Calculated properties

BaSi2 (space group P4332), +1.5% uniaxial strain along [001], other dimensions held by SevenNet-l3i5 (machine-learned potential) → minimum optical phonon frequency ω_min at the Γ point (imaginary modes negative) 49.79 cm^-1
Al₅Ni₂IrRu₂ (space group P4mm) by r²SCAN → a-axis lattice constant 2.974 Å, lattice constant c 14.39 Å, mass density 8.439 g cm⁻³, mean distance to the closest neighbouring atom 2.523 Å, shortest center-to-vertex distance in the Al coordination polyhedron 2.483 Å, longest Al–X distance (X = first-shell neighbor) 3.044 Å
P6/mmm LaGa₂(0001)/Fm-3m Ag(111) by r2SCAN+rVV10 → work of separation 2.06 J/m^2, shortest film–substrate distance 2.58 Å, interfacial contact potential -0.182 eV
Mn2(PO4)F (space group C2/c) by HSE06 → max abs(m) in Mn atomic spheres 4.26 μ_B
TiSe₂O₆ (space group P2₁/c), n-type carriers by r2SCAN + spin-orbit coupling → (S²σ/τ)_max at room temperature 17 ×10¹⁰ W/(m K² s), (S²σ/τ)_max at T = 600 K 27 ×10¹⁰ W/(m K² s), (S²σ/τ)_max at T = 900 K 28 ×10¹⁰ W/(m K² s)
ZnPd₃(112) surface (space group I4/mmm) by r²SCAN → surface energy γ 1.39 J/m^2
Cu₄Rh₃Zr₂ (space group C2/m) by r²SCAN → n(Zr 4d) per atom summed over filled states 3.1, DOS-weighted average of E − EF over occupied Zr 4d states -2.95 eV, n(Rh 4d) per atom summed over filled states 8.4, DOS-weighted average of E − EF over occupied Rh 4d states -2.62 eV, n(Cu 3d) per atom summed over filled states 9.7, DOS-weighted average of E − EF over occupied Cu 3d states -2.99 eV
CsICl₄ (space group C2/c) by r2SCAN+rVV10 → magnitude of e²qQ/h at the I site 2912 MHz, highest nuclear quadrupole resonance frequency of iodine 874 MHz
RuPd₂F₈ (space group C2/m) by r²SCAN → energy above the convex hull 42 meV/atom, cohesive energy Ec 3.60 eV per atom, mass density 5.33 g cm⁻³
Pm-3m LaCd(110)/P6₃/mmc K₃Sb(10-10) by r2SCAN+rVV10 → shortest film–substrate distance 3.22 Å, interface dipole 2.01 eV
Al₄Co (space group R-3m) by HISS (remark: doubtful: the run may have ended in a false, metastable or unconverged electronic or spin state) → minimum optical phonon frequency ω_min at the Γ point (imaginary modes negative) 81.41 cm^-1
MgZn7S6O2 (space group P3m1) by r²SCAN → mean electronic dielectric constant ε∞ 5.089, direction-averaged n(0) 2.256, refractive index difference ne − no 0.046
Bi₂In₃ (space group P-3m1) by HSE06 → calculated energy band gap 0.00 eV
Magnéli phase Ti₅O₉ by r2SCAN+U → average atomic basin volume of titanium from Bader analysis 7.4 Å^3, average atomic basin volume of oxygen from Bader analysis 12.5 Å^3
LaCa₃S₄ (space group Cmmm) by r²SCAN → CIELAB lightness L* 33, a* value 0.00, CIE b* -11, chroma (C*ab) 11
HfNdSbO₆ (space group P312) by r²SCAN → lattice thermal conductivity κa at room temperature from r2SCAN BTE calculations 7.65 W m-1 K-1, b-axis lattice thermal conductivity at room temperature from the Boltzmann transport equation with r2SCAN 7.65 W m-1 K-1, lattice thermal conductivity κL in the c direction at room temperature from the phonon BTE with the r2SCAN functional 5.50 W m-1 K-1, phonon MFP at 50% of cumulative κL at room temperature from the Boltzmann transport equation with r2SCAN 38.8 nm, lattice contribution to the thermal conductivity at room temperature (directional average, single isotope per element, r2SCAN + BTE) 6.99 W m-1 K-1, proportion of heat-carrying phonon scattering due to four-phonon interactions in an r2SCAN BTE calculation at room temperature 4.0 %